Calculated properties

Within DFT (PBEsol), potassium hexafluororuthenate(V) in No. 149 is found to have a unit-cell volume of 152.9 Å³ and a number of atoms in the cell of 8.